Simulation summary

- Pd₂Ni in I4/mmm, #139: DFT (r2SCAN) shear modulus 72.0 GPa, Young's modulus 192 GPa, Poisson ratio 0.33, density 11 g/cm³, hydrostatic bulk modulus 188 GPa, universal anisotropy index 0.97
- SrBi₂O₄(100) covered by PdHg(110): r²SCAN+rVV10 with HSE06 band edges (remark: this method failed a lab check: a barrier's change between two metals on one substrate) electron barrier 1.44 eV, hole barrier 2.10 eV